When cubic Ir3Ge7 (space group Im-3m) is calculated with r2SCAN, the interband onset is 0.44 eV, the sunlight absorbed by an opaque piece is 49 %, the daylight through a 10 nm film is 21 % and the mean interband ε2 from 800 to 2500 nm is 13.